DFT results

tetragonal Ru₂TaSn (space group I4/mmm) by DFT (r2SCAN) → states at the Fermi level per eV per atom of its element (Ru 4d) 0.41, states at the Fermi level per eV per atom of its element (Ta 5d) 0.31, states at the Fermi level per eV per atom of its element (Sn 5s) 0.021, states at the Fermi level per eV per atom of its element (Sn 5p) 0.12